Computed values

NiPdAu$_2$In$_8$ in I4/mmm was studied in DFT (r2SCAN), where its unit-cell volume (Z = 2) equals 529.2 Å³.
WIr4Al5 in P4/mmm was studied in MACE-MPA-0 (machine-learned potential), where its unit-cell volume (Z = 1) equals 138.0 Å³.
Within r²SCAN-L, ZrNbGaC in P6$_3$mc is found to have a unit-cell volume of 124.9 Å³ and a number of formula units Z of 2.
BaSrCa$_2$Te$_4$ in P4/nmm was studied in DFT (r2SCAN), where its unit-cell volume equals 591.7 Å³ and its number of formula units Z equals 2.